{"formula": "Pa2Ru4ZnSn", "sg": "P4/mmm", "xc": "r²SCAN", "volume of the conventional unit cell [Å³]": 141.8, "number of formula units Z": 1}
{"formula": "Na3Sc2AlSb3H3", "sg": "R3", "xc": "r2SCAN+SOC", "volume of the conventional unit cell (hexagonal axes) [Å³]": 805.6, "number of formula units Z": 3, "volume per atom [Å³]": 22.38}
{"formula": "Y5Lu3Sb8", "sg": "R-3m", "xc": "PBEsol", "volume of the conventional unit cell (hexagonal axes, Z = 3) [Å³]": 1345, "volume per atom [Å³]": 28.02}
{"formula": "ordered AlP0.5As0.25Sb0.25", "sg": "R3m", "xc": "PBE", "volume of the conventional unit cell (hexagonal axes) [Å³]": 568.2, "number of atoms in the cell": 24}
{"formula": "Hf2RuAu", "sg": "Fm-3m", "xc": "HSE06", "volume of the conventional unit cell [Å³]": 292.2, "number of formula units Z": 4}
{"formula": "MoAs2", "sg": "I4/mmm", "xc": "PBE+D3(BJ)", "volume of the conventional unit cell [Å³]": 94.13, "number of formula units Z": 2}
{"formula": "AlAg", "sg": "P4/mmm", "xc": "EAM (force field)", "volume of the conventional unit cell (2 atoms) [Å³]": 33.48}
{"formula": "Zr3Ti3GaSb2", "sg": "P-62m", "xc": "r²SCAN", "volume of the conventional unit cell (9 atoms) [Å³]": 179.3}
{"formula": "CsCdTlCl6", "sg": "P312", "xc": "HSE06", "volume of the conventional unit cell [Å³]": 317.5, "number of formula units Z": 1}
{"formula": "CaCoSn", "sg": "P4/nmm", "xc": "MACE-MPA-0 (machine-learned potential)", "volume of the conventional unit cell [Å³]": 134.6, "number of formula units Z": 2}
{"formula": "ordered Mg0.5Cd0.5Zn2Rh4Sn", "sg": "I4/mmm", "xc": "r2SCAN+D3(BJ)-ATM+SOC", "volume of the conventional unit cell [Å³]": 464.4, "number of atoms in the cell": 32, "volume per atom [Å³]": 14.51}
{"formula": "GaAl2Sb3", "sg": "P3m1", "xc": "PBE", "volume of the conventional unit cell (Z = 1) [Å³]": 181.1, "volume per atom [Å³]": 30.18}
{"formula": "MgScAu2", "sg": "Fm-3m", "xc": "rSCAN", "volume of the conventional unit cell (Z = 4) [Å³]": 294.2}
{"formula": "rock-salt GaP", "sg": "Fm-3m", "xc": "HSE12s", "volume of the conventional unit cell [Å³]": 133.0, "number of formula units Z": 4, "volume per atom [Å³]": 16.63}
{"formula": "BaMgSnS4", "sg": "Fdd2", "xc": "r2SCAN+rVV10", "volume of the conventional unit cell [Å³]": 6115, "number of atoms in the cell": 224}
{"formula": "alpha-LiAlSiO4", "sg": "R3", "xc": "r²SCAN", "volume of the conventional unit cell (hexagonal axes, Z = 18) [Å³]": 1412}
{"formula": "ordered Hf0.5Zr0.5As0.5P0.5", "sg": "P-6m2", "xc": "r²SCAN", "volume of the conventional unit cell (8 atoms) [Å³]": 152.7}
{"formula": "Sn4Se3S5", "sg": "Cm", "xc": "PBE+D3(BJ)", "volume of the conventional unit cell [Å³]": 569.0, "number of formula units Z": 2}
{"formula": "SrAlSi5O2N7", "sg": "P1", "xc": "r2SCAN+rVV10", "volume of the conventional unit cell (16 atoms) [Å³]": 193.9, "volume per atom [Å³]": 12.12}
{"formula": "Ni3Pb", "sg": "I4/mmm", "xc": "HISS+SOC", "volume of the conventional unit cell (Z = 2) [Å³]": 103.8}
{"formula": "AgCuAl2", "sg": "P3m1", "xc": "optB88-vdW", "volume of the conventional unit cell [Å³]": 62.43, "number of formula units Z": 1}
{"formula": "In4AlAs5", "sg": "R3m", "xc": "BLYP+D3", "volume of the conventional unit cell (hexagonal axes) [Å³]": 861.4, "number of formula units Z": 3}
{"formula": "Hf3ZrO8", "sg": "I-42m", "xc": "SevenNet-l3i5+D3(BJ) (machine-learned potential)", "volume of the conventional unit cell [Å³]": 267.7, "number of formula units Z": 2}
{"formula": "ordered Cd0.5Hg0.5Te", "sg": "P-6m2", "xc": "PET-OMAD-S (machine-learned potential)", "remark": "doubtful: it relaxed to a cell whose proportions differ from the given one's by over 8%", "volume of the conventional unit cell (4 atoms) [Å³]": 131.2, "volume per atom [Å³]": 32.79}
{"formula": "VAu7", "sg": "I4/mmm", "xc": "r²SCAN", "volume of the conventional unit cell (16 atoms) [Å³]": 276.4, "volume per atom [Å³]": 17.27}
{"formula": "Zn2Si2P3Sb", "sg": "C2", "xc": "HSE06", "volume of the conventional unit cell [Å³]": 335.2, "number of atoms in the cell": 16}
{"formula": "SrPbSeO6", "sg": "P312", "xc": "PBEsol", "volume of the conventional unit cell [Å³]": 128.4, "number of atoms in the cell": 9, "volume per atom [Å³]": 14.27}
{"formula": "Mg3Cd3SeS5", "sg": "P31m", "xc": "LAK", "volume of the conventional unit cell [Å³]": 302.7, "number of atoms in the cell": 12}
{"formula": "YAl2InN4", "sg": "C2/m", "xc": "SevenNet-0 (machine-learned potential)", "volume of the conventional unit cell [Å³]": 180.4, "number of atoms in the cell": 16}
{"formula": "Ni6BiSb", "sg": "Cmmm", "xc": "PET-OMat-S (machine-learned potential)", "volume of the conventional unit cell (16 atoms) [Å³]": 214.8}
{"formula": "YHgPb", "sg": "P6_3mc", "xc": "HSE06", "volume of the conventional unit cell [Å³]": 159.0, "number of atoms in the cell": 6}
{"formula": "KCaRhH6", "sg": "F-43m", "xc": "LDA", "volume of the conventional unit cell [Å³]": 395.6, "number of atoms in the cell": 36}